Formula, Space group, Theory, DD-r²SCANH Eg(min. direct) − Eg(fundamental) [eV]
InO, "I4/mmm, No. 139", DD-r²SCANH with spin-orbit coupling, 0.00
P4S10, "P-1, No. 2", DD-r²SCANH, 0.02